Simulation summary

When NbV5C3 (C2/m) is calculated with r2SCAN+rVV10, the magnetic moment per formula unit is 0.00 μB. When CoFe12Ge3 (Pm-3m) is calculated with DFT-r2SCAN, the net magnetic moment per formula unit is 32.88 μB. When Mn2BaGe2 (I4/mmm) is calculated with DFT-PBEsol (remark: other calculations of this phase find no net moment), the total magnetic moment is 4.24 μB/formula unit. We ran r2SCAN+rVV10 on Ni2KO3 (R-3m) (remark: the magnetic order is undecided) and found that its total magnetic moment is 0.00 μB/formula unit. When BaOHF (Pmn21) is calculated with DFT-r2SCAN, the magnetic moment per formula unit is 0.00 μB. When Na2Po (Fm-3m) is calculated with r2SCAN+rVV10, the magnetic moment per formula unit is 0.00 μB. When LiEuTeF (P4/nmm) is calculated with PBEsol0 (remark: another spin order may be lower), the magnetic moment is 7.0 μB/formula unit. We ran DFT-r2SCAN on Mg7OsBe8Si16P32 (P1) and found that its net magnetic moment is 0.00 μB per formula unit.